First-principles data

FeCo2Ni [P4/mmm] was studied in PET-OMat-S (machine-learned potential), where its unit cell volume equals 44.06 Å³ and its number of formula units Z equals 1. Na2MgTi(PO4)2(SO4) [Cc] was studied in r2SCAN+rVV10, where its volume of the conventional unit cell (76 atoms) equals 927.2 Å³ and its volume per atom equals 12.20 Å³.